1. Cr3Mg2S8Sc [R-3m]: r2SCAN energy above hull (E_hull) 21 meV/atom, cohesive energy (E_coh) 4.40 eV atom⁻¹, D_calc 3.07 g cm⁻³
2. ordered Hf0.5Zr0.5O2 [Pc], defect pair of a magnesium dopant on a hafnium site and a strontium dopant on a hafnium site, an ordered alloy: r2SCAN pairing energy (positive if bound) for Mg(Hf)²⁻ + Sr(Hf)²⁻ -> (Mg(Hf)-Sr(Hf))⁴⁻ -0.44 eV
3. Cr(110)/1L phosphorene junction: r²SCAN+rVV10 (remark: the sheet didn't stay whole) rigid work of separation 5.938 J/m2, vertical distance between the monolayer and the surface 1.702 angstrom, work function Φ of the contact 4.997 eV, vacuum level shift on adding the 2D layer -0.717 eV
4. AgCuScZn [F-43m]: PET-MAD-S 1.6 (machine-learned potential) bulk modulus B 93 GPa